* Mg₄SrO₅ (space group I4, tetragonal): r2SCAN+rVV10 total magnetic moment 0.00 μB per formula unit
* Ti₃La₂Na₂O₁₀ (space group I4/mmm, tetragonal): r2SCAN total magnetic moment 0.00 μB per formula unit
* AlNb₄C₂ (space group Cmcm, orthorhombic): r2SCAN total magnetic moment 0.00 μB per formula unit
* calcite-type TiBO3 (space group R-3c): PBEsol total magnetic moment 1.0 μB per formula unit
* MnNi2 (space group Cmmm): r2SCAN (remark: the magnetic order is undecided) total magnetic moment 4.87 μB per formula unit
* A15 SnTa₃: PBE total magnetic moment 0.00 μB per formula unit
* IrNi₂ (space group P6̄m2, hexagonal): PBEsol (remark: another spin order may be lower) total magnetic moment 0.81 μB per formula unit
* Y6NiIn2 (space group P-62m): r2SCAN total magnetic moment 3.14 μB per formula unit
* Al₃Co₄Nb₂ (space group P3̄m1, trigonal): PBEsol (remark: another spin order may be lower) total magnetic moment 3.05 μB per formula unit
* ZnGeO₃ (space group Pnma, orthorhombic): r2SCAN total magnetic moment 0.00 μB per formula unit
* PuCa₂KO₆ (space group R3, rhombohedral): r2SCAN+U total magnetic moment 1.0 μB per formula unit
* AgTi₃Mg₂ (space group P4/mmm, tetragonal): PBEsol (remark: doubtful: it relaxed to a cell whose proportions differ from the given one's by over 8%; another spin order may be lower) total magnetic moment 1.07 μB per formula unit
* double perovskite MgLa₂GeO₆: r2SCAN total magnetic moment 0.00 μB per formula unit
* Al₂SbO₆ (space group P4₂/mnm, tetragonal): r2SCAN total magnetic moment 0.89 μB per formula unit
* MnMgGe (space group P4/nmm, tetragonal): r2SCAN (remark: other calculations of this phase find no net moment) total magnetic moment 3.52 μB per formula unit
* Sr2ScRuO6 (space group C2/m): HSE06 (remark: other calculations of this phase find no net moment) total magnetic moment 3.0 μB per formula unit